Calculated properties

We ran r²SCAN on magnesium vanadium oxide (Mg3VO4) (space group P2/c) and found that its mean field temperature is 726 K, its Curie Weiss temperature is -759 K, its magnon bandwidth is 130 meV, its fastest magnon speed is 51 km/s and its slowest magnon speed is 2.5 km/s.
When TlCu2SnCl8 (space group P-1) is calculated with r2SCAN+U+rVV10, the mean field temperature is 277 K and the Curie Weiss temperature is 210 K.
We ran r2SCAN+U on K2Cu5(OH)4Cl8·2H2O (space group Pc) and found that its mean field temperature is 37 K and its Curie Weiss temperature is -49 K.
When vanadium nickel silicide (V2Ni3Si) (space group R-3m) is calculated with r²SCAN (remark: With all its spins parallel, the crystal lies 12 meV per spin above this order in r2SCAN, which is far less than in the model. So its spins don't follow the model, and none of these values can be relied on), the mean field temperature is 588 K and the Curie Weiss temperature is 219 K.